First-principles data

## amorphous Sb44Te56
r²SCAN+rVV10 results
remark: a learned potential made the glass
S_vib(300 K): 6.10 k_B per atom
ZPE: 16.7 meV atom⁻¹

## Fe0.84B0.11Co0.05 glass
r2SCAN results
remark: a learned potential made the glass
S_vib(300 K): 3.26 k_B per atom
ZPE: 43.3 meV atom⁻¹

## amorphous As15Ge7Se78
r²SCAN+rVV10 results
remark: a learned potential made the glass
S_vib(300 K): 5.15 k_B per atom
ZPE: 25.9 meV atom⁻¹

## Fe0.57Co0.21Ta0.12Cr0.1 glass
r2SCAN results
remark: a learned potential made the glass
S_vib(300 K): 3.73 k_B per atom
ZPE: 34.7 meV atom⁻¹

## amorphous Si20In13Te67
r²SCAN+rVV10 results
remark: a learned potential made the glass
S_vib(300 K): 5.35 k_B per atom
ZPE: 25.7 meV atom⁻¹

## amorphous Te0.69As0.2Sb0.11
r²SCAN+rVV10 results
remark: a learned potential made the glass
S_vib(300 K): 5.93 k_B per atom
ZPE: 18.3 meV atom⁻¹

## amorphous Ti0.51Ta0.24Te0.25O2.12
r²SCAN+rVV10 results
remark: a learned potential made the glass
S_vib(300 K): 2.33 k_B per atom
ZPE: 71.1 meV atom⁻¹

## amorphous Si89B11 oxynitride with 62% N
r²SCAN+rVV10 results
remark: a learned potential made the glass
S_vib(300 K): 1.27 k_B per atom
ZPE: 112 meV atom⁻¹

## an amorphous solid of 55.0% N, 45.0% Si by atoms, at 2.8 g/cm³
r²SCAN+rVV10 results
remark: a learned potential made the glass
S_vib(300 K): 1.25 k_B per atom
ZPE: 105 meV atom⁻¹

## amorphous Fe62B26Co12
r2SCAN results
remark: a learned potential made the glass
S_vib(300 K): 2.81 k_B per atom
ZPE: 53.0 meV atom⁻¹

## amorphous La50Hf36Bi14 oxide
r²SCAN+rVV10 results
remark: a learned potential made the glass
S_vib(300 K): 2.99 k_B per atom
ZPE: 55.1 meV atom⁻¹

## amorphous Zn-Ga-Al-O (cation ratio Zn:Ga:Al = 54:29:17)
r²SCAN+rVV10 results
remark: a learned potential made the glass
S_vib(300 K): 2.48 k_B per atom
ZPE: 68.2 meV atom⁻¹

## amorphous Hf0.53Ta0.25Si0.22O2.12
r²SCAN+rVV10 results
remark: a learned potential made the glass
S_vib(300 K): 2.30 k_B per atom
ZPE: 76.6 meV atom⁻¹

## amorphous Si63La37 oxynitride with 60% N
r²SCAN+rVV10 results
remark: a learned potential made the glass
S_vib(300 K): 2.00 k_B per atom
ZPE: 88.8 meV atom⁻¹

## amorphous Te0.5Ge0.35Se0.15
r²SCAN+rVV10 results
remark: a learned potential made the glass
S_vib(300 K): 5.42 k_B per atom
ZPE: 22.2 meV atom⁻¹

## amorphous Zr0.48Ta0.42Hf0.1O2.21
r²SCAN+rVV10 results
remark: a learned potential made the glass
S_vib(300 K): 2.33 k_B per atom
ZPE: 70.1 meV atom⁻¹